| Formula | Space group | Theory | Result |
|---|---|---|---|
| Sr2TiPbO6 | P4/mmm | DFT (PBEsol) | unit cell volume (Z = 1) 134.9 Å³ |
| CsRb2ReO4 | I-4 | DFT (PBEsol) | unit cell volume (16 atoms) 346.6 Å³ |